First-principles data

Compound  Symmetry  Method  Volume of the unit cell [Å³]  Number of atoms in the cell  Volume per atom [Å³]
AuSrSi2  Cmcm, no. 63  r2SCAN  338.2  16  21.14